Calculated properties

* Hf₃VSe₈ in R3̄m, rhombohedral: r2SCAN+rVV10 atomic volume 24.8 A^3/atom
* Nb2In in I4/mmm: TM D(E) averaged from about 0.4 eV below to about 0.4 eV above EF 0.882 states/eV per atom
* YCuZnAl₂ in I4mm, tetragonal: r2SCAN heat of formation -0.49 eV per atom
* Li₃BaMnN₃ in R3̄, rhombohedral: r2SCAN per-atom electron population of the occupied Ba(5p) states 5.9, occupied Ba 5p band centre relative to the VBM -12.96 eV, per-atom electron population of the occupied Mn(3d) states 5.2, occupied Mn 3d band centre relative to the VBM -3.32 eV, per-atom electron population of the occupied N(2p) states 4.5, occupied N 2p band centre relative to the VBM -2.92 eV
* La₂Ir₅AlB₂ in P4/mbm, tetragonal: r2SCAN avg. Im ε_inter for λ from 800 to 2500 nm 29
* hexagonal La₂O₃, interstitial zinc (Znᵢ) diffusion, q = 0: RPA+ on r2SCAN's orbitals (remark: this method missed its lab check) energy barrier for diffusion within the (0 0 1) plane 0.97 eV
* Ti10CuSb5 in C2, Zr substituting for Ti (6-fold site), 1 in 20: PBEsol D(E) averaged from about 0.4 eV below to about 0.4 eV above EF 0.953 states/eV per atom
* CaTiSb(PO₄)₃ in R3c, rhombohedral: r2SCAN calcium electric field gradient (Vzz) -1.45 ×10²¹ V/m², Ca-site field-gradient asymmetry parameter 0.00, unsigned quadrupole coupling constant (QCC) of Ca 1.43 MHz, highest nuclear quadrupole resonance frequency of calcium 0.307 MHz, titanium electric field gradient (Vzz) -0.76 ×10²¹ V/m², Ti-site field-gradient asymmetry parameter 0.00